formula; space group; case; method; total spin moment for q = +2 [μ_B]; total spin moment for q = +1 [μ_B]; total spin moment for q = 0 [μ_B]
GaInO4Zn; P2/m; Li(Zn)-Hf(In), an ordered alloy; HSE06; 2; 1; 0